DFT results

GaZn₃ (P-1, no. 2)
functional: HISS
unit cell volume: 63.36 Å³
number of formula units Z: 1
volume per atom: 15.84 Å³

Be₃HgS₂Se₂ (Pmm2, no. 25)
functional: DFT-PBEsol
volume of the conventional unit cell (8 atoms): 143.3 Å³

Ra₃Ba₄O₁₂ (I4/mmm, no. 139)
functional: hybrid DFT (HSE06)
unit cell volume: 695.0 Å³
number of atoms in the cell: 38

SnSrSeO₆ (P312, no. 149)
functional: r2SCAN+D3(BJ)
unit cell volume (Z = 1): 121.9 Å³

V₂HfC₂ (R-3m, no. 166)
functional: HSEsol
cell volume (hexagonal axes, 15 atoms): 167.4 Å³

Be₂CuPd (P4/mmm, no. 123)
functional: DFT (r2SCAN)
unit cell volume (4 atoms): 41.64 Å³

OsHBrCl₅ (Cm, no. 8)
functional: rev-vdW-DF2
unit-cell volume: 377.2 Å³
number of atoms in the cell: 16

Bi₂HfBaO₈ (C2/m, no. 12)
functional: DFT-PBEsol
unit cell volume (24 atoms): 378.5 Å³

Mo₂W₂ZrHf (Imm2, no. 44)
functional: PET-MAD-S 1.6 (machine-learned potential)
volume of the conventional unit cell: 218.3 Å³
number of atoms in the cell: 12

CaSrSi₄O₁₀ (P1, no. 1)
functional: hybrid DFT (HSE06)
volume of the unit cell (16 atoms): 165.6 Å³
volume per atom: 10.35 Å³

Al₃InAsSb₃ (Amm2, no. 38)
functional: TM
unit cell volume: 457.8 Å³
number of atoms in the cell: 16
volume per atom: 28.62 Å³

Zn₃Ba₂ (C2/m, no. 12)
functional: DFT-PBEsol
cell volume: 279.4 Å³
number of formula units Z: 2

PbTlLi₂ (Fm-3m, no. 225)
functional: PET-OMat-S (machine-learned potential)
cell volume (Z = 4): 350.6 Å³

LuWOs2 (Pm-3m)
functional: DFT (r2SCAN)
volume of the unit cell (16 atoms): 264.2 Å³

zinc-blende gallium(III) antimonide
functional: r2SCAN+D4
conventional cell volume: 227.6 Å³
number of formula units Z: 4

LaGeP₂ (P1, no. 1)
functional: r2SCAN+rVV10
cell volume (80 atoms): 1817 Å³
volume per atom: 22.71 Å³